Formula	Symmetry	Functional	Remark	Result
dicopper tin trisulfide (Cu2SnS3)	No. 9	r2SCAN0	-	unit cell volume 481.0 Å³; number of atoms in the cell 24
CuInHfTe2Se	No. 63	r2SCAN+rVV10	-	cell volume V (Z = 4) 603.8 Å³
AuSn2	No. 225	DFT (PBE)	-	unit cell volume 314.6 Å³; number of formula units Z 4
Mn2Au	No. 139	r2SCAN meta-GGA	-	volume of the unit cell (Z = 2) 93.66 Å³
Ca3Ga2Sn3O12	No. 142	r2SCAN meta-GGA	-	conventional cell volume (160 atoms) 2054 Å³
Ti2Te	No. 194	DFT (PBEsol)	-	unit cell volume 116.5 Å³; number of atoms in the cell 6
Hf2NbGe	No. 123	MACE-MPA-0 (machine-learned potential)	-	volume of the unit cell 75.95 Å³; number of atoms in the cell 4
La5Ni2Sb	No. 140	r2SCAN meta-GGA	-	cell volume V 907.8 Å³; number of atoms in the cell 32
Y2CuAl8	P4/mmm	r2SCAN meta-GGA	-	cell volume V (Z = 1) 200.8 Å³
NbRh	No. 38	r2SCAN meta-GGA	-	unit cell volume (Z = 6) 189.2 Å³
Li2AgF3	No. 164	r2SCAN+rVV10	-	unit-cell volume (Z = 1) 58.50 Å³
AlW2C2	Immm	r2SCAN meta-GGA	-	unit cell volume (Z = 2) 114.6 Å³
CdAlSbS	No. 9	r2SCAN+rVV10	-	cell volume V 424.0 Å³; number of formula units Z 4
NbSn2Te6	No. 12	r2SCAN+D3(BJ)	-	volume of the unit cell 555.3 Å³; number of formula units Z 2
TlGeTe2	No. 113	r2SCAN+rVV10	-	cell volume V (32 atoms) 1108 Å³
pyrite-type CdSe2	-	DFT (PBE)	-	unit cell volume 307.7 Å³; number of atoms in the cell 12
Mn2Fe3Co2Ni3	P4/mmm	DFT (PBEsol)	-	volume of the conventional unit cell (Z = 1) 104.3 Å³; volume per atom 10.43 Å³
HfZr2TiO8	I-42m	DFT (PBEsol)	-	unit cell volume 259.9 Å³; number of formula units Z 2
chalcopyrite CuBS2	-	r2SCAN meta-GGA	-	cell volume V 224.8 Å³; number of formula units Z 4; volume per atom 14.05 Å³
K2CaC4	No. 224	r2SCAN meta-GGA	-	cell volume V 357.6 Å³; number of atoms in the cell 14
CuAl	P-6m2	DFT (PBE)	-	cell volume V (2 atoms) 27.53 Å³; volume per atom 13.77 Å³
YGaInN3	No. 8	PET-OMAD-S (machine-learned potential)	-	volume of the conventional unit cell 351.9 Å³; number of atoms in the cell 24
NaBeSb	No. 187	r2SCAN meta-GGA	-	conventional cell volume 71.33 Å³; number of formula units Z 1; volume per atom 23.78 Å³
SrBaTi2O6	No. 123	rigid-ion Morse (force field)	-	unit cell volume 124.5 Å³; number of formula units Z 1
Re2P	No. 62	revTPSS	-	unit-cell volume (12 atoms) 160.9 Å³
FeScF6	Fm-3m	r2SCAN meta-GGA	-	volume of the unit cell 490.6 Å³; number of atoms in the cell 32; volume per atom 15.33 Å³
carbon (C)	No. 12	r2SCAN meta-GGA	-	unit cell volume 73.13 Å³; number of atoms in the cell 12; volume per atom 6.094 Å³
CoPtNi3Al3	No. 38	DFT (PBEsol)	-	unit-cell volume 190.8 Å³; number of formula units Z 2
Ag2FeGeTe4	No. 121	PET-OMat-S (machine-learned potential)	not the ground state	unit cell volume 414.8 Å³; number of formula units Z 2; volume per atom 25.93 Å³
KCaBi	No. 129	SevenNet-0 (machine-learned potential)	-	volume of the conventional unit cell (6 atoms) 251.9 Å³
NaLiMn2Cl6	No. 146	SevenNet-0 (machine-learned potential)	-	cell volume (hexagonal axes) 678.8 Å³; number of atoms in the cell 30
C8H12N2O4	No. 2	r2SCAN+rVV10	-	unit cell volume 458.6 Å³; number of atoms in the cell 52